| compound | space group | functional | real part of the relative permittivity at 633 nm | absorptive part ε2 of the complex permittivity for 633 nm light |
|---|---|---|---|---|
| Y2RuCu | P4/mmm | DFT (r2SCAN) | -2.0 | 17 |
| FeIr4Ga3 | P4/mmm | DFT (r2SCAN) | 8.2 | 19 |
| trigonal Ba2Au6Ga | P-3m1 | DFT (r2SCAN) | -3.3 | 18 |
| tetragonal Y2NiCu3Ge4 | P-4m2 | DFT (r2SCAN) | -2.4 | 17 |